Computed values

Within DFT (r2SCAN), ordered Hg₀.₅Cd₀.₅O (R3̄m) (evaluated at temperature T = 300 K) is found to have a C_V of 2.15 MJ/(m³ K) and a cubic anharmonic force as a percentage of the harmonic force at classical thermal displacements of 20. Within DFT (r2SCAN), Rb₂LiVO₄ (Cmc2₁) (evaluated at temperature T = 300 K) is found to have a C_V of 1.93 MJ/(m³ K).